DFT results

monoclinic Rb$_3$NaAu$_2$As$_2$ (Pm) was studied in PET-MAD-S 1.6 (machine-learned potential), where its volume equals 30.7 Å³/atom. Within r2SCAN+U, triclinic NaMnAm$_3$Ti$_3$O$_{12}$ (P1) is found to have a volume of 11.8 Å³/atom. cubic Zr$_6$AgZn (Pm$\bar{3}$) was studied in GGA-PBEsol, where its volume equals 20.2 Å³/atom. Within r²SCAN, La3Ir2 (R-3) is found to have a volume of 26.7 Å³/atom.